DFT results

## Li2BaAs in Pmmn
r2SCAN+rVV10 results
largest atomic moment: 0.09 μB
magnetisation: 0.00 T

## Pb3Mn5V2O16 in P-3m1
r2SCAN+U results
remark: the magnetic order is undecided
largest atomic moment: 4.07 μB
magnetisation: 0.68 T
lead of parallel spins over the best other order: 0.0 meV per magnetic atom

## Co2ZrO6 in Pbcn
r2SCAN meta-GGA results
remark: the magnetic order is undecided
largest atomic moment: 0.56 μB
magnetisation: 0.28 T
lead of parallel spins over the best other order: 1 meV per magnetic atom

## AlOsO4 in C2/m
r2SCAN meta-GGA results
largest atomic moment: 0.84 μB
magnetisation: 0.00 T
lead of parallel spins over the best other order: -99 meV per magnetic atom

## Fe4CoSi in P4/mmm
r2SCAN meta-GGA results
largest atomic moment: 2.94 μB
magnetisation: 0.00 T
size of the spin polarisation at Fermi level: 0.00 %
lead of parallel spins over the best other order: -14 meV per magnetic atom

## Ga2CrO5 in P-1
r2SCAN+U results
remark: the magnetic order is undecided
largest atomic moment: 1.53 μB
magnetisation: 0.27 T
lead of parallel spins over the best other order: -1 meV per magnetic atom

## LaTiRuO6 in P6_322
r2SCAN+U results
largest atomic moment: 1.60 μB
magnetisation: 0.00 T
lead of parallel spins over the best other order: -9 meV per magnetic atom

## PuSn2 in I4_1/amd
r2SCAN meta-GGA results
largest atomic moment: 5.16 μB
magnetisation: 0.00 T
size of the spin polarisation at Fermi level: 0.00 %
lead of parallel spins over the best other order: -36 meV per magnetic atom